Compound & Space group & System & Theory & Remark & Result \\
\hline
Y$_{2}$CuAu & Fm-3m & - & r2SCAN & - & lowest Γ-point phonon frequency excluding acoustic modes (imaginary reported as negative) 60.01 1/cm \\
Ta$_{5}$Ni$_{8}$ & R-3m & - & EAM (force field) & - & lowest Γ-point phonon frequency excluding acoustic modes (imaginary reported as negative) -50.41 1/cm \\
Li$_{2}$CsCl$_{3}$ & Immm & - & r2SCAN & - & lowest Γ-point phonon frequency excluding acoustic modes (imaginary reported as negative) 50.85 1/cm \\
Ga2AlBAs4 & P-42m & - & PBEsol & - & lowest Γ-point phonon frequency excluding acoustic modes (imaginary reported as negative) 79.01 1/cm \\
ordered BaSe$_{0.25}$Te$_{0.75}$ & Cmmm & -0.8% biaxial strain in the (001) plane & PBEsol & - & lowest Γ-point phonon frequency excluding acoustic modes (imaginary reported as negative) 41.20 1/cm; mean clamped-ion dielectric constant 6.155; direction-averaged n(0) 2.481 \\
ZnAl2SnN4 & Pm & - & PET-MAD-S 1.6+D3(BJ) (machine-learned potential) & - & lowest Γ-point phonon frequency excluding acoustic modes (imaginary reported as negative) 119.6 1/cm \\
L21 MnIr$_{2}$Si & - & - & PBEsol & - & lowest Γ-point phonon frequency excluding acoustic modes (imaginary reported as negative) 136.2 1/cm \\
CaN$_{6}$ & Fddd & - & PBEsol & - & lowest Γ-point phonon frequency excluding acoustic modes (imaginary reported as negative) 64.65 1/cm; isotropic average of the lattice thermal conductivity tensor at 300 K 2.163 W/m·K; isotopically pure lattice thermal conductivity κ$_{pure}$ at 300 K, averaged over x, y and z 2.163 W/m·K \\
V$_{4}$PdZn & P4/mmm & on the lattice of V4NiZn & HSE06 & - & lowest Γ-point phonon frequency excluding acoustic modes (imaginary reported as negative) 71.95 1/cm \\
Ti$_{3}$Co$_{2}$Cu & P4/mmm & +3% biaxial strain in the (001) plane & PBEsol & - & lowest Γ-point phonon frequency excluding acoustic modes (imaginary reported as negative) 74.09 1/cm \\
BaFeZnF$_{6}$ & P312 & - & PBEsol & doubtful: the result may have an error that comes from the set-up or the analysis & lowest Γ-point phonon frequency excluding acoustic modes (imaginary reported as negative) -594.0 1/cm \\
Y$_{3}$InS & Pm-3m & - & PBEsol & - & lowest Γ-point phonon frequency excluding acoustic modes (imaginary reported as negative) 60.48 1/cm \\
BeZn2Te3 & P3m1 & at 0.5 GPa & LDA+U & - & lowest Γ-point phonon frequency excluding acoustic modes (imaginary reported as negative) 40.03 1/cm \\
ZrIn2Al & I-4m2 & - & HSE06 & - & lowest Γ-point phonon frequency excluding acoustic modes (imaginary reported as negative) 77.59 1/cm \\
Hg$_{2}$CdTe$_{3}$ & Imm2 & - & PBEsol & - & lowest Γ-point phonon frequency excluding acoustic modes (imaginary reported as negative) 22.85 1/cm; isotropic average of the lattice thermal conductivity tensor at 300 K 1.569 W/m·K; isotopically pure lattice thermal conductivity κ$_{pure}$ at 300 K, averaged over x, y and z 1.575 W/m·K \\
Cs2KRbAu2P2 & Pm & at 2 GPa & HSE06 & - & lowest Γ-point phonon frequency excluding acoustic modes (imaginary reported as negative) 40.72 1/cm \\
MnIr$_{2}$ & Cmmm & - & SevenNet-l3i5 (machine-learned potential) & - & lowest Γ-point phonon frequency excluding acoustic modes (imaginary reported as negative) 90.52 1/cm \\
Zr$_{4}$CdGa & I422 & - & PBEsol & - & lowest Γ-point phonon frequency excluding acoustic modes (imaginary reported as negative) 87.52 1/cm \\
ordered Mg$_{0.5}$Hg$_{0.5}$Se$_{0.5}$Te$_{0.5}$ & R3m & - & PBEsol & - & lowest Γ-point phonon frequency excluding acoustic modes (imaginary reported as negative) 29.84 1/cm \\
BiGaSe$_{3}$ & R3m & - & PET-OMAD-S+D3(BJ) (machine-learned potential) & - & lowest Γ-point phonon frequency excluding acoustic modes (imaginary reported as negative) 50.38 1/cm \\
ordered Ba$_{0.5}$Sr$_{0.5}$Si$_{2}$ & Immm & - & PET-OMat-S (machine-learned potential) & - & lowest Γ-point phonon frequency excluding acoustic modes (imaginary reported as negative) -44.77 1/cm \\
Tl$_{6}$WO$_{12}$ & R-3 & on the lattice of Sc6WO12 & r2SCAN & - & lowest Γ-point phonon frequency excluding acoustic modes (imaginary reported as negative) 73.18 1/cm \\
MnPd2In & Fm-3m & at 2.5 GPa & r2SCAN & - & lowest Γ-point phonon frequency excluding acoustic modes (imaginary reported as negative) 119.8 1/cm \\
Na$_{2}$SnTeO$_{6}$ & R3 & - & PBEsol & - & lowest Γ-point phonon frequency excluding acoustic modes (imaginary reported as negative) 138.2 1/cm; mean clamped-ion dielectric constant 3.349; direction-averaged n(0) 1.830; optical birefringence (extraordinary minus ordinary) -0.228 \\